First-principles data

Formula, Symmetry, System, Functional, Remark, Formation energy with Fermi level in mid gap [eV]
ordered AgAlTe1.5S0.5, "C2, No. 5", "Te_S center, at the allowed chemical potentials that minimize its formation energy", r²SCAN+rVV10 with HSE06 band edges, "Its formation energy is below zero at every Fermi level, so either the crystal takes up this defect in bulk, or a competing phase that would limit it isn't listed", -0.16
Ag2CdGeSe3Te, "Cm, No. 8", "Sb_Ge center, at the allowed chemical potentials that minimize its formation energy", r²SCAN+rVV10 with HSE06 band edges, -, 0.83
Ag3NO3Se, "R3c, No. 161", "Ni_Ag center, chemical potential limit: equilibrium with host decomposition phases", r²SCAN with HSE06 band edges, -, 1.48
M-O4TaY, "C2/c, No. 15", "Ta_Y center, at the allowed chemical potentials that minimize its formation energy", r²SCAN with HSE06 band edges, -, -0.93